First-principles data

## C6H10N2O4 [Ibam]
r²SCAN+rVV10 results
electron density of states mass: 9.7 m_e
effective density of conduction states at 300 K: 7.5e+20 per cm³
distance to the next conduction band: 0.16 eV
hole mass: 4.9 m_e
hole density of states mass: 4.2 m_e
effective density of valence states at 300 K: 2.2e+20 per cm³

## ordered Ge₀.₄₃₇₅Si₀.₅₆₂₅ [Pm]
DFT-r2SCAN results
electron density of states mass: 0.74 m_e
effective density of conduction states at 300 K: 1.6e+19 per cm³
distance to the next conduction band: 0.06 eV
hole mass: 0.27 m_e
hole density of states mass: 0.52 m_e
effective density of valence states at 300 K: 9.5e+18 per cm³